Q: What does r²SCAN give for tetragonal MgCoSb in P4/nmm?
A: The average Mg Bader charge is 1.59 e, the average Co Bader charge is -0.54 e and the average Sb Bader charge is -1.05 e.

Task: estimate the r²SCAN result for cubic Hg3OCl4 in P213.
Answer: average Hg Bader charge 0.98 e, average O Bader charge -0.94 e and average Cl Bader charge -0.50 e

Q: What does r²SCAN give for tetragonal CaMgIn2 in P4/mmm?
A: The average Ca Bader charge is 1.30 e, the average Mg Bader charge is 1.47 e and the average In Bader charge is -1.39 e.

Q: What does r²SCAN give for Na2UO4 in Pbca?
A: The average Na Bader charge is 0.89 e, the average U Bader charge is 2.97 e and the average O Bader charge is -1.19 e.

Task: estimate the r²SCAN+rVV10 result for rhombohedral CeAgTeSe in R-3m.
Answer: average Ag Bader charge 0.19 e, average Ce Bader charge 1.76 e, average Te Bader charge -0.79 e and average Se Bader charge -1.16 e

Task: estimate the r²SCAN+rVV10 result for orthorhombic Cs2Au3Sb4 in Fmmm.
Answer: average Cs Bader charge 0.76 e, average Au Bader charge -0.67 e and average Sb Bader charge 0.13 e

Q: What does r²SCAN give for cubic MgZrRhPt in F-43m?
A: The average Mg Bader charge is 1.60 e, the average Zr Bader charge is 1.77 e, the average Rh Bader charge is -1.37 e and the average Pt Bader charge is -1.99 e.

Q: What does r²SCAN+U give for K3AgCu2F9 in P-1?
A: The average K Bader charge is 0.90 e, the average Ag Bader charge is 1.20 e, the average Cu Bader charge is 1.46 e and the average F Bader charge is -0.76 e.

Q: What does r²SCAN give for tetragonal Mn2RhPt9 in P4/mmm?
A: The average Mn Bader charge is 1.13 e, the average Rh Bader charge is 0.31 e and the average Pt Bader charge is -0.29 e.

Task: estimate the r²SCAN result for Fe5B2P in I4/mcm.
Answer: average Fe Bader charge 0.47 e, average B Bader charge -0.68 e and average P Bader charge -0.99 e

Task: estimate the r²SCAN+rVV10 result for orthorhombic BaPb2SnS4 in Imma.
Answer: average Ba Bader charge 1.44 e, average Pb Bader charge 1.04 e, average Sn Bader charge 1.04 e and average S Bader charge -1.14 e

Task: estimate the r²SCAN result for spinel CuRh2S4.
Answer: average Cu Bader charge 0.61 e, average Rh Bader charge 0.63 e and average S Bader charge -0.47 e

Task: estimate the r²SCAN+rVV10 result for La2I5Cl in Pm.
Answer: average La Bader charge 1.92 e, average I Bader charge -0.62 e and average Cl Bader charge -0.75 e

Q: What does r²SCAN give for hexagonal Y10NiAl3 in P63/mmc?
A: The average Ni Bader charge is -2.81 e and the average Al Bader charge is -2.07 e.

Task: estimate the r²SCAN result for triclinic Fr4Pd(PO4)2 in P-1.
Answer: average Fr Bader charge 0.90 e, average Pd Bader charge 0.79 e, average P Bader charge 3.82 e and average O Bader charge -1.50 e

Q: What does r²SCAN+U give for orthorhombic Al2CrO5 in Cmcm?
A: The average Al Bader charge is 2.59 e, the average Cr Bader charge is 2.09 e and the average O Bader charge is -1.46 e.

Task: estimate the r²SCAN result for triclinic MgTaF6 in P-1.
Answer: average Mg Bader charge 1.81 e, average Ta Bader charge 2.84 e and average F Bader charge -0.77 e

Task: estimate the r²SCAN result for orthorhombic Ca2PaN3 in Immm.
Answer: average Ca Bader charge 1.45 e, average Pa Bader charge 2.46 e and average N Bader charge -1.79 e

Q: What does r²SCAN+rVV10 give for tetragonal K2NaOI in P4/mmm?
A: The average K Bader charge is 0.78 e, the average Na Bader charge is 0.84 e, the average O Bader charge is -1.56 e and the average I Bader charge is -0.84 e.

Q: What does r²SCAN give for orthorhombic SrLa5Ag6 in Cmmm?
A: The average Sr Bader charge is 1.28 e, the average La Bader charge is 1.32 e and the average Ag Bader charge is -1.32 e.

Q: What does r²SCAN give for tetragonal HfO2 in P42/nmc?
A: The average Hf Bader charge is 2.74 e and the average O Bader charge is -1.37 e.

Task: estimate the r²SCAN result for tetragonal Sr5Pt3 in P4/ncc.
Answer: average Sr Bader charge 1.25 e and average Pt Bader charge -2.08 e

Q: What does r²SCAN give for trigonal LiZnInCl6 in P-31c?
A: The average Li Bader charge is 0.93 e, the average Zn Bader charge is 1.24 e, the average In Bader charge is 1.76 e and the average Cl Bader charge is -0.65 e.

Q: What does r²SCAN give for YbB2O4 in Pbcn?
A: The average Yb Bader charge is 1.70 e, the average B Bader charge is 2.41 e and the average O Bader charge is -1.63 e.

Task: estimate the r²SCAN result for orthorhombic Pd6Zn5As in Immm.
Answer: average Pd Bader charge -0.41 e, average Zn Bader charge 0.50 e and average As Bader charge -0.04 e

Q: What does r²SCAN give for monoclinic Fe2Co3Ni2 in C2/m?
A: The average Fe Bader charge is 0.33 e, the average Co Bader charge is -0.04 e and the average Ni Bader charge is -0.27 e.

Q: What does r²SCAN give for monoclinic Cs2Rb4Be2O5 in C2/m?
A: The average Cs Bader charge is 0.78 e, the average Rb Bader charge is 0.79 e, the average Be Bader charge is 1.73 e and the average O Bader charge is -1.64 e.

Q: What does r²SCAN give for Ca2Sn3O8 in C2/m?
A: The average Ca Bader charge is 1.64 e, the average Sn Bader charge is 2.52 e and the average O Bader charge is -1.35 e.

Task: estimate the r²SCAN result for monoclinic Ag2SeS3 in Cc.
Answer: average Ag Bader charge 0.45 e, average Se Bader charge 0.61 e and average S Bader charge -0.51 e

Q: What does r²SCAN+rVV10 give for triclinic C15H13ClNO2PSe in P-1?
A: The average C Bader charge is 0.10 e, the average H Bader charge is 0.08 e, the average P Bader charge is 2.46 e, the average O Bader charge is -1.30 e, the average N Bader charge is -1.57 e and the average Se Bader charge is -0.44 e.

Task: estimate the r²SCAN result for orthorhombic Sc6Rh5Ge in Immm.
Answer: average Sc Bader charge 1.57 e, average Rh Bader charge -1.62 e and average Ge Bader charge -1.32 e

Task: estimate the r²SCAN result for hexagonal MnAl2Si in P63/mmc.
Answer: average Mn Bader charge -1.75 e, average Al Bader charge 1.40 e and average Si Bader charge -1.04 e